Task: estimate the DFT (r2SCAN) result for Ba3 O9 Ta1 Ti2 (space group P4/mmm).
Answer: cell volume (Z = 1) 197.9 Å³ and volume per atom 13.19 Å³